{"compound": "monoclinic ZrO2", "space_group": "No. 14", "system": "temperature: 300", "method": "Boltzmann equation in PBEsol", "directionally averaged phonon thermal conductivity at room temperature calculated with PBEsol [W m-1 K-1]": 10.08, "experiment": "thermal conductivity = 7.1 W/(m K) (monoclinic, ceramic, 298 K)"}